DFT results

r2SCAN+rVV10 predicts that (H₃O)F (Pnma, orthorhombic) has a mean Bader charge on oxygen atoms of -1.28 e, a mean Bader charge on hydrogen atoms of 0.69 e and a mean Bader charge on fluorine atoms of -0.78 e.
DFT (r2SCAN) predicts that the Y-Cu-Ag compound Y₅CuAg₄ (P4/mmm, tetragonal) has an unscreened intraband plasma energy of 4.71 eV, a smallest principal Drude plasma energy ħω_p of 4.38 eV, an energy of the lowest plasmon mode of 11.51 eV, a LSPR quality factor −ε′/ε″ (λ = 633 nm) of 0.59, a percentage of solar radiation absorbed by an opaque slab of 38 % and a fraction of daylight transmitted by a 10-nm-thick film of 53 %.
DFT (r2SCAN) predicts that Sr₄Cu₂WMoO₁₂ (P4/m, tetragonal) has an average electron effective mass of 1.50 m₀.
DFT (r2SCAN) predicts that Pd₃CuS (palladium copper sulfide) (P2₁, monoclinic) has a density of electronic states at εF of 0.51 per eV per atom.
hybrid DFT (HSE06) predicts that YScSb (P4/nmm) has an atomic volume of 25 A^3/atom.
hybrid DFT (HSE06) predicts that Ca2LaTaO6 (P21) has a calculated E_gap of 5.9 eV.
Ziman's formula (on r2SCAN's electron-phonon coupling, with PBEsol's spin-orbit correction) predicts that Li₃BiTe (lithium bismuth telluride) (I4/mmm, tetragonal) (spin-orbit: if heavy) has a r2SCAN phonon-limited temperature coefficient of resistivity α at room temperature with any correction for spin-orbit coupling of 0.346 % per K.
DFT (r2SCAN) gives the Mg-Pd-Bi compound MgPd₅Bi (P4/mmm, tetragonal) a Re(ε) at 633 nm of -7.9 and an ε″(633 nm) of 23.
DFT (r2SCAN) predicts that Zr₂RuSi₂ (zirconium ruthenium silicide) (C2/m, monoclinic) has an unscreened intraband plasma energy of 2.64 eV, a smallest principal Drude plasma energy ħω_p of 2.27 eV, an energy of the lowest plasmon mode of 18.70 eV, a percentage of solar radiation absorbed by an opaque slab of 48 %, a fraction of daylight transmitted by a 10-nm-thick film of 23 % and a width of the hyperbolic region of 0.00 eV.
r2SCAN+rVV10 predicts that Rh₃TeBr₇ (P3m1, trigonal) has a mean Bader charge on rhodium atoms of 0.51 e, a mean Bader charge on tellurium atoms of 0.46 e and a mean Bader charge on bromine atoms of -0.28 e.
r2SCAN+rVV10 with HSE06 band edges gives an Al_Mg center in magnesium tellurite molybdate (P2₁2₁2, orthorhombic) (remark: further charges may be stable) a luminescence band width at room temperature for capture of a hole by the defect with charge 0 of 0.67 eV.
SevenNet-0 (machine-learned potential) gives Ba2ZnH6 (P-3m1) an atomic volume of 14 A^3/atom.
r2SCAN+rVV10 gives Cs₃TaS₄ (cesium tantalum sulfide) (Pnma, orthorhombic) (at T = 300 K) a 50% thermal conductivity accumulation frequency at 100 nm grain size of 26 cm⁻¹ and a 90% thermal conductivity accumulation frequency at 100 nm grain size of 74 cm⁻¹.
DFT (r2SCAN) gives the Nb-W-Mn compound Nb₆W₅Mn (Immm, orthorhombic) a worst-axis ρ0λ of 20.2 ×10⁻¹⁶ Ω m².
DFT (r2SCAN) gives Nb5VMo2 (C2) (-1.5% uniaxial strain along [100]) a density of states within about 0.2 eV of the Fermi energy of 0.971 states/eV per atom, an E_strained − E_unstrained of 0.443 meV atom⁻¹ and a uniaxial stress (tension positive) of -1.118 GPa.
r2SCAN, with a core hole gives AgIn23Sb8S48 (Pm) (element: Ag) a largest Ag 3d5/2 core-level shift between any two sites of 0.00 eV.
r2SCAN+U predicts that LiFe₃Mo₂O₈ (lithium iron molybdenum oxide) (C2/m, monoclinic) has a magnetisation with non-collinear order allowed of 0.16 T and a net moment per magnetic atom from an unconstrained noncollinear calculation of 0.43 Bohr magnetons.
DFT (r2SCAN) gives barium metatantalate (P4/mmm, tetragonal) a calculated E_gap of 2.7 eV. When BaTa2O6 (orthorhombic) is measured, the band gap is 4.1 eV.
r2SCAN+rVV10 predicts that ZnTe₅ (zinc telluride) (Cmmm, orthorhombic) has a Re(ε) at 633 nm of -21 and an ε″(633 nm) of 17.
DFT (r2SCAN) gives Y₅CuSe₄ (yttrium copper selenide) (C2/m, monoclinic) a mean Bader charge on yttrium atoms of 1.70 e, a mean Bader charge on copper atoms of -2.21 e and a mean Bader charge on selenium atoms of -1.57 e.
DFT (r2SCAN) gives InAl₂P₃ (indium aluminum phosphide) (Cc, monoclinic) (remark: signs depend on the cell's orientation) a clamped-ion electro-optic coefficient r33 of -2.05 pm/V, a clamped-ion electro-optic coefficient r21 of -1.43 pm/V, a clamped-ion electro-optic coefficient r62 of -1.44 pm/V, a clamped-ion electro-optic coefficient r11 of 1.42 pm/V, a clamped-ion electro-optic coefficient r51 of 0.99 pm/V and a clamped-ion electro-optic coefficient r42 of 1.01 pm/V.
r2SCAN+rVV10 predicts that CsPuBr₅ (cesium plutonium bromide) (P-1, triclinic) has a conduction-band density-of-states effective mass of 12 m₀, an effective density of states for electrons at room temperature of 9.8e+20 cm⁻³, an energy of the next same-spin conduction band above the lowest conduction band of 0.00 eV, an energy offset to the CBM of the other spin channel of 1.14 eV, an effective mass of holes of 2.2 m₀ and a m*_DOS,h of 2.4 m₀.
r2SCAN+U predicts that Sr₆Ca₂Co₅Fe₃O₂₄ (P1, triclinic) has a ΔEf of -2.0 eV/atom.
r2SCAN+U gives a (01-12)-oriented surface of calcite-type ferric borate (terminated by half a plane of BO, with O beneath) an occupied surface-state energy referenced to the valence band top of 0.36 eV, an onset of empty surface states below the bulk CB edge of 0.22 eV and a tensile surface stress τ averaged over in-plane directions of 1.5 N/m.